DFT results

W2Au10ZnPd3 [#38] by MACE-MPA-0 (machine-learned potential) => conventional cell volume 547.2 Å³, number of formula units Z 2
Y3PdCd2 [#164] by MACE-MPA-0 (machine-learned potential) => conventional cell volume (6 atoms) 149.0 Å³, volume per atom 24.83 Å³
BaTaP2 [R-3m] by r2SCAN => cell volume V (hexagonal axes, Z = 3) 268.9 Å³, volume per atom 22.41 Å³
Y2SnSiO7 [#8] by MACE-MPA-0 (machine-learned potential) => unit cell volume (22 atoms) 324.9 Å³
LiCaAlF6 [P-31m] by vdW-DF => conventional cell volume 230.4 Å³, number of formula units Z 2, volume per atom 12.80 Å³
zinc perrhenate (ZnRe2O8) [#164] by r2SCAN => cell volume V (Z = 1) 179.2 Å³
C6H16Ga2Cl4N2 [#2] by HSE06+D3 => volume of the unit cell (Z = 1) 346.6 Å³
Ca6Si2O [#225] by PBEsol => cell volume 848.4 Å³, number of formula units Z 4
Pt3Al4 [R-3m] by SevenNet-l3i5 (machine-learned potential) => volume of the unit cell (hexagonal axes) 330.2 Å³, number of atoms in the cell 21
MgAg2Ga3 [#65] by r2SCAN => volume of the unit cell (Z = 2) 212.4 Å³, volume per atom 17.70 Å³
trilithium vanadate (Li3VO4) [#12] by HSE06 => unit cell volume 131.4 Å³, number of atoms in the cell 16
Ta3Nb5N6 [#38] by HSE06 => cell volume V 326.4 Å³, number of formula units Z 2, volume per atom 11.66 Å³